Simulation summary

With DFT (PBEsol), we obtain for MoPd5 (Cmmm, No. 65) a volume of the unit cell (12 atoms) of 174.9 Å³.
With SevenNet-l3i5 (machine-learned potential), we obtain for Nb2WCN2 (I4mm) a volume of the unit cell (Z = 2) of 131.1 Å³ and a volume per atom of 10.93 Å³.
With DFT (PBE), we obtain for LaCu2 (P6/mmm, No. 191) a volume of the unit cell (3 atoms) of 62.44 Å³ and a volume per atom of 20.81 Å³.
Calculations on AuCN (gold(I) cyanide) (R3m, No. 160) with rev-vdW-DF2 (remark: doubtful: two programs disagree under rev-vdW-DF2) yield a volume of the unit cell (hexagonal axes, 9 atoms) of 170.9 Å³.
Calculations on hexagonal pentatitanium trisilicide with DFT (LDA) yield a volume of the unit cell (16 atoms) of 234.4 Å³.
With DFT (r2SCAN), we obtain for Hf3TiCr8 (P3m1, No. 156) a volume of the unit cell of 174.6 Å³ and a number of formula units Z of 1.
With DFT (PBEsol), we obtain for ordered Ge0.125Si0.875 (P3m1, No. 156) a volume of the unit cell (8 atoms) of 163.3 Å³.
With MACE-MPA-0 (machine-learned potential), we obtain for AgAlSSe (R3m, No. 160) a volume of the unit cell (hexagonal axes) of 290.3 Å³, a number of atoms in the cell of 12 and a volume per atom of 24.19 Å³.
With rigid-ion Morse (force field), we obtain for BaSr2O3 (Immm, No. 71) a volume of the unit cell of 232.1 Å³ and a number of formula units Z of 2.
Calculations on BaRuN (P42/mmc, No. 131) with DFT (PBEsol) yield a volume of the unit cell of 121.5 Å³, a number of atoms in the cell of 6 and a volume per atom of 20.24 Å³.
With DFT (r2SCAN), we obtain for CaMg2Ag (P4/nmm, No. 129) a volume of the unit cell of 201.0 Å³ and a number of atoms in the cell of 8.
Calculations on Nb3HfO8 (Pmmm, No. 47) with DFT (PBEsol) yield a volume of the unit cell of 142.4 Å³ and a number of atoms in the cell of 12.